Mg11Zn4TiS16 (space group I-42m), interstitial H
functional: r2SCAN
binding energy of a single interstitial H atom: 0.07 eV
ΔV_rel(H_i): -3.4 Å3
M_tot(host cell + one H atom) − M_tot(host cell): -1 μB

Zn7In2Te9 (space group No. 160), H at an interstitial site
functional: r2SCAN
binding energy of a single interstitial H atom: -0.67 eV
ΔV_rel(H_i): 11.7 Å3
M_tot(host cell + one H atom) − M_tot(host cell): 0.00 μB

BeGeAs2 (space group No. 122), H at an interstitial site
functional: r²SCAN+rVV10
binding energy of a single interstitial H atom: -1.71 eV
ΔV_rel(H_i): 5.2 Å3
M_tot(host cell + one H atom) − M_tot(host cell): 0.00 μB

Sc7Hf12ZrMo4N24 (space group No. 5), H at an interstitial site
functional: r2SCAN
binding energy of a single interstitial H atom: -1.55 eV
ΔV_rel(H_i): 3.9 Å3
M_tot(host cell + one H atom) − M_tot(host cell): 0.00 μB

Yb4ZrN4 (space group R-3m), interstitial H
functional: r2SCAN
binding energy of a single interstitial H atom: 0.98 eV
ΔV_rel(H_i): -5.8 Å3
M_tot(host cell + one H atom) − M_tot(host cell): 0.02 μB